{"formula": "non-crystalline cobalt-iron-boron (50 at.% Co, 36 at.% Fe and 14 at.% B)", "xc": "r²SCAN", "remark": "a learned potential made the glass; this method failed its lab check", "κ_L(300 K) [W/(m K)]": 0.98}
{"formula": "amorphous Fe61B29Ti10", "xc": "r²SCAN", "remark": "a learned potential made the glass; this method failed its lab check", "κ_L(300 K) [W/(m K)]": 0.84}
{"formula": "amorphous Co87Nb13", "xc": "r²SCAN", "remark": "a learned potential made the glass; some cells are partly ordered; this method failed its lab check", "κ_L(300 K) [W/(m K)]": 0.93}